Calculated properties

Ag1 Au4 Ca2 Zn3 (P$\bar{4}$m2, No. 115) | DFT (r2SCAN) (remark: elastically unstable) | D$_{calc}$ 9.61 g cm⁻³
Cu2 Mg1 Se3 Si1 Te1 (Cm, No. 8), vacancy on the Cu sublattice, at the allowed chemical potentials that minimize its formation energy | r2SCAN with HSE06 band edges | ΔH$_f$ (E$_F$ = E$_{VBM}$ + E$_g$/2) 0.00 eV
Au1 Ta1 (P4/mmm, No. 123) | r2SCAN+rVV10 | N(E) within ~0.2 eV of E$_F$ 0.603 states/eV per atom | ⟨v$_F$⟩ 6.783 10⁵ m/s
Al1 Ga1 Te2 (P4/nmm, No. 129), (001) plane strained biaxially by -0.5% | DFT (PBEsol) (remark: doubtful: the k-mesh, or the interpolation on it, may be too coarse) | N(E) within ~0.2 eV of E$_F$ 0.422 states/eV per atom